| Crystal | Space group | Case | Functional | Remark | Result | experiment |
|---|---|---|---|---|---|---|
| tetragonal Ti2ZnPb | P4/mmm, no. 123 | - | HSEsol | - | lowest optical phonon frequency at Γ (imaginary shown as negative) 131.6 cm⁻¹ | - |
| monoclinic CrTaMoO6 | C2/c, no. 15 | - | r²SCAN+U | - | Ta quadrupolar coupling constant C_Q (absolute value) 852 MHz; frequency of the uppermost Ta NQR line 180 MHz; principal component of the electric field gradient at the molybdenum site 10.7 ×10²¹ V/m²; η of the EFG at Mo 0.94; Mo quadrupolar coupling constant C_Q (absolute value) 5.71 MHz; frequency of the uppermost Mo NQR line 1.53 MHz | - |
| monoclinic Zr3Sn2Se8 | C2/m, no. 12 | Sb atom occupying a Sn lattice site (Sb(Sn)), in the growth limit that most favours this defect | r²SCAN+rVV10 with HSE06 band edges | - | formation energy ΔE_f with the Fermi level at the center of the bandgap 0.42 eV | - |
| Ge25Sb20Se55 glass | - | - | r²SCAN+rVV10 | a learned potential made the glass; this method failed its lab check; its conductivities tend to be low | κ_AF at 100 K 0.142 W/m-K; κ_AF at 150 K 0.150 W/m-K; κ_AF at 200 K 0.154 W/m-K; κ_AF at 250 K 0.155 W/m-K; κ_AF at 400 K 0.157 W/m-K; κ_AF at 500 K 0.158 W/m-K | - |
| 1T-PtS2 | P-3m1, no. 164 | after r2SCAN+rVV10 structural relaxation | HSE06 with spin-orbit coupling | - | theoretical energy band gap 1.30 eV | band gap = 0.95 eV |
| rhombohedral Ca3Ni7Ga2 | R-3m, no. 166 | - | r2SCAN | - | ⟨q_Bader⟩(Ca) 1.30 e; ⟨q_Bader⟩(Ni) -0.57 e; ⟨q_Bader⟩(Ga) 0.05 e | - |
| TaWV4 | Cmmm | - | r2SCAN | - | electronic DOS in a window of about ±0.2 eV centered on the Fermi energy 1.357 states/eV per atom; modulus of rigidity (Hill average) 43.57 GPa; aggregate Young's modulus Y (VRH) 122.4 GPa; Voigt-Reuss-Hill Poisson ratio ν_VRH 0.404; polycrystalline longitudinal elastic wave velocity v_l 4.987 km/s; polycrystalline transverse sound velocity 2.000 km/s | - |
| monoclinic Ba2Sr3CaMg2Si4O16 | Pm, no. 6 | holes in the valence band | HSE06 with spin–orbit coupling | - | Seebeck coefficient α for a doping density of 1e+18/cm³ at 300 K 741 uV/K; Seebeck coefficient α for a doping density of 1e+19/cm³ at 300 K 543 uV/K; Seebeck coefficient α for a doping density of 1e+20/cm³ at 300 K 347 uV/K; Seebeck coefficient α for a doping density of 1e+21/cm³ at 300 K 167 uV/K | - |
| Heusler TaNi2Al | - | (001) in-plane biaxial strain of +0.5% | PET-MAD-S 1.6 (machine-learned potential) | - | E_strained − E_unstrained 0.298 meV per atom; mean in-plane stress (negative in compression) 0.759 GPa | - |
| BaLaON | R3m | - | r2SCAN | - | formation energy relative to the convex hull 45 meV per atom; cohesive energy (E_coh) 5.50 eV/atom; density 6.37 g cm⁻³ | - |
| Mg8RhIn2 | Immm | - | r2SCAN | - | real dielectric function ε_1(633 nm) -12; imaginary permittivity ε″ at 633 nm 33 | - |
| Y2Hf2Ir3 | R-3m | - | r2SCAN | metallic, and in good metals electrons carry most of the heat | K/μ 1.92; v_l 4.00 km/s; shear wave velocity 2.22 km/s; average acoustic velocity 2.47 km/s; Debye temperature 267 K; minimum phonon thermal conductivity 0.62 W/m-K | - |
| monoclinic ScIn2GaN4 | Cm, no. 8 | - | HSE06 | - | theoretical largest gap near E_F 2.196 eV; theoretical gap between the highest occupied and lowest unoccupied levels 2.196 eV | - |
| monoclinic Sb4Se4Br3Cl | Cm, no. 8 | - | PBEsol+D3(BJ) | - | theoretical smallest direct gap 0.899 eV | - |
| tetragonal Fe2Pd9In | P4/mmm, no. 123 | - | r2SCAN | - | compression modulus 176 GPa | - |
| tetragonal MgIr4Zn2Ge | P4/mmm, no. 123 | - | r2SCAN | - | principal component of the electric field gradient at the magnesium site -0.16 ×10²¹ V/m²; η of the EFG at Mg 0.00; Mg quadrupolar coupling constant C_Q (absolute value) 0.756 MHz; frequency of the uppermost Mg NQR line 0.227 MHz; principal component of the electric field gradient at the germanium site 0.73 ×10²¹ V/m²; η of the EFG at Ge 0.00 | - |
| orthorhombic Na2Pd3O4 | Immm, no. 71 | - | r2SCAN | - | formation energy relative to the convex hull 0.0 meV per atom; cohesive energy (E_coh) 3.86 eV/atom; density 6.49 g cm⁻³ | density = 6.5 g/cm³ (orthorhombic, X-ray density, X-ray diffraction) |
| HgPoI | C2/m | - | HSE06 | - | theoretical smallest direct gap 1.02 eV; theoretical fundamental gap including spin–orbit effects 0.58 eV; theoretical lowest direct bandgap including spin-orbit interaction 0.81 eV | - |
| monoclinic La4SnAs2S | P2/m, no. 10 | - | r²SCAN+rVV10 | - | unscreened intraband plasma energy 1.77 eV; lowest bare plasma energy over all polarisations 1.41 eV; lowest plasmon energy ħω_pl 12.20 eV; solar absorptance of an opaque sample 64 %; light transmittance τ_v of a 10 nm layer 47 %; width of the energy range where the principal components of Re ε differ in sign 0.00 eV | - |
| triclinic C12H12BN8O4PbRe | P-1, no. 2 | - | HSE06 | - | theoretical energy band gap 4.28 eV | - |
| C12H11Cl2HgNO3 | P-1 | - | r²SCAN with spin–orbit coupling | - | hole-band spin splitting 0.00 meV; linear-in-k valence-band spin-splitting parameter 0.00 eV Å; energy separation of the spin-split conduction bands 0.00 meV; conduction band spin splitting parameter α_c 0.00 eV Å | - |
| monoclinic C6H8ClCuN2 | C2/c, no. 15 | - | r²SCAN+rVV10 | - | exfoliation energy (E_exf) 15.8 meV/Å^2; exfoliation energy E_exf 19 meV per atom; monolayer IP 3.85 eV; electron affinity E_EA of the free-standing monolayer 2.36 eV; layer thickness between outermost atomic planes 8.66 Å | - |
| Ge41As21Te22Se16 glass | - | - | r²SCAN+rVV10 | a learned potential made the glass | phonon heat capacity C_v(500 K) in the harmonic approximation 0.284 J/g·K; phonon heat capacity C_v(600 K) in the harmonic approximation 0.286 J/g·K | - |
| RbGaCl4 | Pnma | electrons | r²SCAN with spin–orbit coupling | - | (S²σ/τ)_max at T = 300 K subject to abs(S) ≥ 100 μV/K 3.2 ×10¹⁰ W/(m K² s); (S²σ/τ)_max at T = 600 K subject to abs(S) ≥ 100 μV/K 12 ×10¹⁰ W/(m K² s) | - |
| hexagonal diamond Si | P63/mmc | - | PET-MAD-S 1.6 (machine-learned potential) | - | relative energy vs. the P43212 polymorph -229.6 meV per atom | - |
| CaYNi2Al4 | Amm2 | - | r2SCAN | - | ρλ along the worst axis 19.4 ×10⁻¹⁶ Ω m² | - |
| monoclinic Cs2ThSnTe4 | P2/m, no. 10 | - | r²SCAN+rVV10 | - | VB1–VB2 splitting 0.64 eV | - |
| Ba2ZnSnS5 | Cmc21 | at 600 K | r²SCAN+rVV10 | - | v_median of heat carriers along the axis of largest κ 1.5 km/s; median lifetime of heat-carrying phonons along the direction of highest thermal conductivity 3.5 ps | - |
| triclinic Eu3UO7 | P-1, no. 2 | - | r2SCAN | - | volume per atom 15.1 Å3/atom | - |
| Ba2RhCuN | P4/mmm | - | r²SCAN+rVV10 | - | free-carrier plasma frequency 4.16 eV; v_F,rms 6.37 ×10⁵ m/s; bulk resistivity × electron mean free path 18.8 ×10⁻¹⁶ Ω m²; smallest principal plasma frequency 3.07 eV; maximum plasma frequency 5.76 eV; product of resistivity and electron mean free path along the most favourable axis 11.0 ×10⁻¹⁶ Ω m² | - |
| orthorhombic V2CSi | Pmn21, no. 31 | - | HSEsol+SOC | - | electronic DOS in a window of about ±0.2 eV centered on the Fermi energy 0.283 states/eV per atom | - |
| tetragonal ScNiC2 | P4/nmm, no. 129 | - | r2SCAN | - | electron–phonon coupling constant λ 0.49; partial λ of the lowest three phonon branches relative to λ_tot 29 %; SC transition temperature (Tc) 1.9 K; T_c^aniso 3.8 K; McMillan T_c 2.3 K; critical temperature T_c estimated with the Allen–Dynes equation 2.3 K | - |